Calculated properties

r²SCAN predicts that monoclinic Nd5V2O12 (space group #12) (remark: 4f moments left out; the magnetic order is undecided) has a magnetic moment of 0.00 μB/formula unit.
r2SCAN+rVV10 predicts that monoclinic Dy6MgSc2HfS14 (space group #10) (remark: 4f moments left out) has a magnetic moment of 0.00 μB/formula unit.
r²SCAN predicts that Mo2GeAs (space group P-6m2) has a magnetic moment of 0.00 μB/formula unit.
LDA (VWN) gives tetragonal CoRuAu2 (space group #119) (remark: another spin order may be lower) a magnetic moment of 3.19 μB/formula unit.
r2SCAN+rVV10 gives rhombohedral Ba10N5Br4Cl (space group #166) a magnetic moment of 0.00 μB/formula unit.
r2SCAN+rVV10 gives tetragonal Hg4MnTe4S (space group #82) a magnetic moment of 0.00 μB/formula unit.
r2SCAN+rVV10 gives rhombohedral La2CuCoO6 (space group #148) a magnetic moment of 2.0 μB/formula unit.
r2SCAN+rVV10 predicts that monoclinic K3Np2PuS6 (space group #12) has a magnetic moment of 13.00 μB/formula unit.